{"formula": "Cr2AgS4", "sg": "C2/m, monoclinic", "xc": "r2SCAN", "formation enthalpy [eV per atom]": -0.75}